## Zr2BiKO6 in R3
r2SCAN results
net moment: 0.00 μB/formula unit

## Ti3CaO in Cmcm
r2SCAN results
remark: the magnetic order is undecided
total magnetic moment: 0.22 μB per formula unit

## Al3GeTe2 in P3m1
r2SCAN results
magnetic moment: 0.00 μB per formula unit

## pyrochlore LHO
r2SCANh results
net moment: 0.00 μB/formula unit

## cobalt(IV) fluoride in Cmce
r2SCAN+U results
total magnetic moment: 5.0 μB/formula unit

## MoMg4N4 in P-43m
r2SCAN results
remark: doubtful; another spin order may be lower
net moment per formula unit: 2.00 μB

## La2Co2RhNi in C2/m
HSE12s results
remark: doubtful: it relaxed to a cell whose proportions differ from the given one's by over 8%; another spin order may be lower
magnetic moment: 4.09 μB per formula unit

## LiMgPdSn-type CoFeCrGe
HISS results
remark: another spin order may be lower
total spin moment per formula unit: 6.80 μB

## Ni2CoMg3 in Fd-3m
r2SCAN results
total spin moment per formula unit: 2.44 μB

## Lu2BaO4 in Fd-3m
r2SCAN results
net magnetic moment per f.u.: 0.00 μ_B

## Na2SiO6 in P321
r2SCAN results
total spin moment per formula unit: 0.00 μB

## Y2NiO4 in I4/mmm
LDA results
remark: other calculations of this phase find no net moment
magnetic moment: 0.59 μB per formula unit

## CuHo3GeS7 in P6_3
r2SCAN results
remark: 4f moments left out
total spin moment: 0.00 μB per formula unit

## MnLi2OS in I2_12_12_1
r2SCAN results
magnetic moment: 0.00 μB per formula unit

## MnSb2O6 in C2/m
r2SCAN+U results
magnetic moment per formula unit: 0.00 μB

## caustic soda in R3m
r2SCAN results
total spin moment: 0.00 μB per formula unit

## TaScC2 in R-3m
r2SCAN results
magnetic moment: 0.00 μB per formula unit

## Sr3NaSbO6 in R-3c
r2SCAN results
total spin moment: 0.00 μB per formula unit

## trigonal dilithium hexafluorozirconate
r2SCAN results
magnetic moment: 0.00 μB/formula unit

## Co6RhMo in P4/mmm
PBEsol+SOC results
remark: another spin order may be lower
magnetic moment: 5.90 μB/formula unit

## TaGaPtTe5 in P31m
r2SCAN+rVV10 results
remark: the magnetic order is undecided
magnetic moment per formula unit: 0.00 μB

## caesium uranate in I4/mmm
r2SCAN+rVV10 results
total spin moment: 0.00 μB/formula unit

## InPd8Ge2 in Immm
r2SCAN results
total magnetic moment per formula unit: 0.00 μB

## NiMnWO6 in P-31c
PBE results
magnetic moment: 1.00 μB/formula unit